Simulation summary

## copper nickel fluoride (Cu₂NiF₉) in C2
r2SCAN+U results
stiffness matrix element C44: 68.1 GPa
stiffness matrix element C55: 89.4 GPa
stiffness matrix element C66: 49.1 GPa
stiffness matrix element C15: 33.5 GPa
stiffness matrix element C25: -41.8 GPa
stiffness matrix element C35: -2.3 GPa

## IrTeSe₂ in P1
r2SCAN meta-GGA results
stiffness matrix element C24: 1.9 GPa
stiffness matrix element C25: 1.2 GPa
stiffness matrix element C26: 10.3 GPa
stiffness matrix element C34: -1.5 GPa
stiffness matrix element C35: 2.4 GPa
stiffness matrix element C36: -2.7 GPa

## Y3Zr3NiTe2 in P-62m
r2SCAN meta-GGA results
stiffness matrix element C11: 140 GPa
stiffness matrix element C12: 52.6 GPa
stiffness matrix element C13: 49.5 GPa
stiffness matrix element C33: 139 GPa
stiffness matrix element C44: 65.1 GPa

## NaErO2 in C2/c
r2SCAN meta-GGA results
stiffness matrix element C44: 75.2 GPa
stiffness matrix element C55: 74.6 GPa
stiffness matrix element C66: 86.4 GPa
stiffness matrix element C15: -6.9 GPa
stiffness matrix element C25: -3.2 GPa
stiffness matrix element C35: -23.6 GPa

## tantalum vanadium selenide (TaVSe₄) in C2/m
r2SCAN+rVV10 results
stiffness matrix element C44: 37.7 GPa
stiffness matrix element C55: 22.0 GPa
stiffness matrix element C66: 25.6 GPa
stiffness matrix element C15: -3.8 GPa
stiffness matrix element C25: -5.4 GPa
stiffness matrix element C35: -22.8 GPa

## CaMgAu in Pnma
r2SCAN meta-GGA results
stiffness matrix element C11: 79.2 GPa
stiffness matrix element C12: 44.5 GPa
stiffness matrix element C13: 34.8 GPa
stiffness matrix element C22: 75.3 GPa
stiffness matrix element C23: 47.1 GPa
stiffness matrix element C33: 79.4 GPa

## fluorosulfuric acid in P2₁2₁2₁
r2SCAN+rVV10 and r2SCAN results
stiffness matrix element C11: 24.6 GPa
stiffness matrix element C12: 5.9 GPa
stiffness matrix element C13: 4.6 GPa
stiffness matrix element C22: 16.7 GPa
stiffness matrix element C23: 9.2 GPa
stiffness matrix element C33: 59.6 GPa

## ZnV₂O₂F₈ in P1̄
r2SCAN+rVV10 results
stiffness matrix element C11: 46.9 GPa
stiffness matrix element C12: 19.6 GPa
stiffness matrix element C13: 3.2 GPa
stiffness matrix element C22: 80.8 GPa
stiffness matrix element C23: 11.5 GPa
stiffness matrix element C33: 25.4 GPa

## barium hexafluoroarsenate in P1
r2SCAN+rVV10 results
stiffness matrix element C11: 36.1 GPa
stiffness matrix element C12: 15.5 GPa
stiffness matrix element C13: 10.7 GPa
stiffness matrix element C22: 41.0 GPa
stiffness matrix element C23: 8.6 GPa
stiffness matrix element C33: 32.2 GPa

## PdAu₃Al intermetallic in C2/m
r2SCAN meta-GGA results
stiffness matrix element C46: -6.0 GPa

## vanadium molybdenum germanide (VMoGe₄) in C2/m
r2SCAN meta-GGA results
stiffness matrix element C11: 344 GPa
stiffness matrix element C12: 75.1 GPa
stiffness matrix element C13: 50.4 GPa
stiffness matrix element C22: 255 GPa
stiffness matrix element C23: 101 GPa
stiffness matrix element C33: 295 GPa

## Fe2Co in Cmmm
r2SCAN meta-GGA results
stiffness matrix element C44: 138 GPa
stiffness matrix element C55: 148 GPa
stiffness matrix element C66: 78.1 GPa

## Sc6Os7Al16 in Fm-3m
r2SCAN meta-GGA results
stiffness matrix element C11: 225 GPa
stiffness matrix element C12: 114 GPa
stiffness matrix element C44: 116 GPa

## vaterite-type erbium orthoborate in C2/c
r2SCAN meta-GGA results
stiffness matrix element C44: 135 GPa
stiffness matrix element C55: 138 GPa
stiffness matrix element C66: 102 GPa
stiffness matrix element C15: 0.0 GPa
stiffness matrix element C25: -4.1 GPa
stiffness matrix element C35: 8.6 GPa

## CsCaCuH4 in P21/m
r2SCAN meta-GGA results
stiffness matrix element C11: 49.0 GPa
stiffness matrix element C12: 13.5 GPa
stiffness matrix element C13: 11.1 GPa
stiffness matrix element C22: 48.3 GPa
stiffness matrix element C23: 13.3 GPa
stiffness matrix element C33: 49.8 GPa

## dysprosium gallium sulfide (Dy₃GaS₆) in Cmc2₁
r2SCAN meta-GGA results
stiffness matrix element C44: 26.0 GPa
stiffness matrix element C55: 28.0 GPa
stiffness matrix element C66: 26.1 GPa

## KRh2P2 in I4/mmm
r2SCAN meta-GGA results
stiffness matrix element C11: 162 GPa
stiffness matrix element C12: 76.4 GPa
stiffness matrix element C13: 24.5 GPa
stiffness matrix element C33: 59.8 GPa
stiffness matrix element C44: 18.8 GPa
stiffness matrix element C66: 102 GPa

## Sc₃Mg₂Ag₄ intermetallic in P3̄m1
r2SCAN meta-GGA results
stiffness matrix element C11: 117 GPa
stiffness matrix element C12: 58.4 GPa
stiffness matrix element C13: 39.5 GPa
stiffness matrix element C33: 146 GPa
stiffness matrix element C44: 22.4 GPa
stiffness matrix element C14: -12.4 GPa

## C₇H₁₂Li₂O₁₁S in P1̄
r2SCAN+rVV10 results
stiffness matrix element C44: 13.9 GPa
stiffness matrix element C55: 8.1 GPa
stiffness matrix element C66: 19.1 GPa
stiffness matrix element C14: -1.2 GPa
stiffness matrix element C15: -1.6 GPa
stiffness matrix element C16: 0.7 GPa

## C₁₀H₁₃AgO₂S₂ in P1̄
r2SCAN+rVV10 results
stiffness matrix element C24: -1.0 GPa
stiffness matrix element C25: 0.4 GPa
stiffness matrix element C26: 0.9 GPa
stiffness matrix element C34: 8.3 GPa
stiffness matrix element C35: -0.8 GPa
stiffness matrix element C36: -0.6 GPa

## yttrium tungsten nitride (YWN₃) in R3c
r2SCAN meta-GGA results
stiffness matrix element C11: 386 GPa
stiffness matrix element C12: 182 GPa
stiffness matrix element C13: 100 GPa
stiffness matrix element C33: 213 GPa
stiffness matrix element C44: 24.4 GPa
stiffness matrix element C14: 51.6 GPa

## hafnium chromium carbide (Hf₂Cr₂C₃) in C2/m
r2SCAN meta-GGA results
stiffness matrix element C11: 397 GPa
stiffness matrix element C12: 125 GPa
stiffness matrix element C13: 120 GPa
stiffness matrix element C22: 374 GPa
stiffness matrix element C23: 42.1 GPa
stiffness matrix element C33: 384 GPa

## LaTiSiO5 in C2/c
r2SCAN+U results
stiffness matrix element C11: 233 GPa
stiffness matrix element C12: 92.6 GPa
stiffness matrix element C13: 61.7 GPa
stiffness matrix element C22: 330 GPa
stiffness matrix element C23: 109 GPa
stiffness matrix element C33: 227 GPa

## C₁₁H₁₁Br₂N₂Sb in P2₁/m
r2SCAN+rVV10 results
stiffness matrix element C44: 4.0 GPa
stiffness matrix element C55: 5.9 GPa
stiffness matrix element C66: 9.6 GPa
stiffness matrix element C15: -4.8 GPa
stiffness matrix element C25: 1.0 GPa
stiffness matrix element C35: -3.5 GPa

## Mg3Zn4Al2 in C2/m
r2SCAN meta-GGA results
stiffness matrix element C46: -6.6 GPa

## monoclinic InSe in C2/m
r2SCAN+rVV10 results
stiffness matrix element C44: 17.7 GPa
stiffness matrix element C55: 27.2 GPa
stiffness matrix element C66: 25.1 GPa
stiffness matrix element C15: 0.3 GPa
stiffness matrix element C25: -14.0 GPa
stiffness matrix element C35: 7.6 GPa

## Ba3Fe2O8 in C2/m
r2SCAN+U results
stiffness matrix element C44: 34.5 GPa
stiffness matrix element C55: 38.1 GPa
stiffness matrix element C66: 21.0 GPa
stiffness matrix element C15: 13.2 GPa
stiffness matrix element C25: -1.3 GPa
stiffness matrix element C35: 2.4 GPa

## Y2Rh5B4 in Fmmm
r2SCAN meta-GGA results
stiffness matrix element C44: 71.2 GPa
stiffness matrix element C55: 93.5 GPa
stiffness matrix element C66: 92.5 GPa

## ZrGeSi in Cmcm
r2SCAN meta-GGA results
stiffness matrix element C44: 90.6 GPa
stiffness matrix element C55: 119 GPa
stiffness matrix element C66: 94.3 GPa

## Ru₂SbAs₃ in Pm
r2SCAN meta-GGA results
stiffness matrix element C44: 69.4 GPa
stiffness matrix element C55: 138 GPa
stiffness matrix element C66: 127 GPa
stiffness matrix element C15: -3.7 GPa
stiffness matrix element C25: -1.9 GPa
stiffness matrix element C35: -8.4 GPa

## Zr₂O(AsO₄)₂ in Cmce
r2SCAN meta-GGA results
stiffness matrix element C44: 44.3 GPa
stiffness matrix element C55: 46.9 GPa
stiffness matrix element C66: 37.2 GPa

## Y₂PdPt₃Al₂ intermetallic in P3m1
r2SCAN meta-GGA results
stiffness matrix element C11: 204 GPa
stiffness matrix element C12: 120 GPa
stiffness matrix element C13: 89.9 GPa
stiffness matrix element C33: 175 GPa
stiffness matrix element C44: 50.7 GPa
stiffness matrix element C14: 0.1 GPa